With HSE12+SOC, we obtain for trigonal Ge₃Si in P3m1 a calculated minimum vertical band gap of 0.874 eV.
With HSE06 hybrid DFT, we obtain for tetragonal InGa₂AlSb₄ in I4̄ a calculated minimum vertical band gap of 0.961 eV.